monoclinic MnZnSb [#11] by r2SCAN => cell volume V 113.9 Å³, number of atoms in the cell 6, volume per atom 18.99 Å³
rhombohedral Cd₂PI [#160] by PBEsol => unit cell volume (hexagonal axes, 12 atoms) 368.9 Å³